First-principles data

[PBE] hexagonal Pt4LaB [P6/mmm]: unit cell volume = 204.1 Å³, number of formula units Z = 2, volume per atom = 17.01 Å³
[r2SCAN] tetragonal V2RbS2O [P4/mmm]: unit cell volume (Z = 1) = 113.0 Å³, volume per atom = 18.84 Å³
[r2SCAN] monoclinic NpCe2Na3S6 [C2/m]: conventional cell volume (Z = 2) = 591.1 Å³
[LDA] alpha-Ti [P63/mmc]: volume of the unit cell = 32.16 Å³, number of atoms in the cell = 2, volume per atom = 16.08 Å³
[HSE06] trigonal SrGeTeO6 [P312]: unit cell volume (Z = 1) = 121.3 Å³
[r2SCAN+rVV10+SOC] orthorhombic Ga4InAlAg2La2 [Pmm2]: unit-cell volume (10 atoms) = 211.6 Å³
[SevenNet-0 (machine-learned potential)] Ga4NAs3 [Cm]: volume of the unit cell (Z = 2) = 331.1 Å³, volume per atom = 20.69 Å³
[r2SCAN] Y2GaAlN4 [P2/m]: unit-cell volume = 93.57 Å³, number of formula units Z = 1, volume per atom = 11.70 Å³
[vdW-DF3-opt2] orthorhombic IrY2Si [Amm2]: cell volume = 172.4 Å³, number of formula units Z = 2, volume per atom = 21.55 Å³
[PBE+D3(BJ)] hexagonal WSSe [P-6m2]: unit cell volume = 111.3 Å³, number of formula units Z = 2
[r2SCAN] trigonal RuZrAcO6 [P312]: volume of the conventional unit cell (9 atoms) = 133.0 Å³
[WC] tetragonal LuMg5 [P4/mmm]: cell volume (6 atoms) = 138.6 Å³, volume per atom = 23.10 Å³